First-principles data

## BaAg₂TiF₈ (space group P2/m, monoclinic)
hybrid DFT (HSE06) results
computed E_g: 3.73 eV

## MgZn₂Br₆ (space group C2/c, monoclinic)
hybrid DFT (HSE06) results
computed E_g: 4.28 eV